Computed values

When Gd1 Te2 Tl1 [R-3m, #166] is calculated with mBEEF, the unit cell volume (hexagonal axes) is 430.6 Å³ and the number of atoms in the cell is 12.

When 4H-Au [P63/mmc] is calculated with vdW-DF-cx, the unit cell volume is 68.65 Å³ and the number of atoms in the cell is 4.

When CaN2 (calcium pernitride) [I4/mmm, #139] is calculated with LDA, the unit cell volume (6 atoms) is 71.61 Å³.

We ran GGA-PBE on HfTa2Nb2N5 [R3m] and found that its unit cell volume (hexagonal axes) is 329.4 Å³ and its number of formula units Z is 3.

We ran r²SCAN on Be3 Hg2 S3 Te2 [I-4m2, #119] and found that its unit cell volume is 437.9 Å³ and its number of atoms in the cell is 20.

We ran r²SCAN+U on Mo1 O7 P2 [P21, #4] and found that its unit cell volume (Z = 2) is 276.0 Å³ and its volume per atom is 13.80 Å³.

We ran r²SCAN on olivine-type sodium tetrachlorozincate and found that its unit cell volume (Z = 4) is 700.6 Å³ and its volume per atom is 25.02 Å³.

When CuAgInSn [P3m1] is calculated with MACE-MPA-0 (machine-learned potential), the unit cell volume (4 atoms) is 89.91 Å³ and the volume per atom is 22.48 Å³.

When Au1 Ba8 O88 P16 Ta15 [R3, #146] is calculated with r²SCAN, the unit cell volume (hexagonal axes) is 5268 Å³ and the number of formula units Z is 3.

When Cr2 Hf3 In3 [P63/mcm, #193] is calculated with GGA-PBE, the unit cell volume is 320.3 Å³ and the number of atoms in the cell is 16.

When Br1 Cl1 Pd1 [Cc, #9] is calculated with rev-vdW-DF2, the unit cell volume is 301.5 Å³ and the number of atoms in the cell is 12.

When F9 Pd1 Pt2 [C2, #5] is calculated with r²SCAN, the unit cell volume (24 atoms) is 329.5 Å³.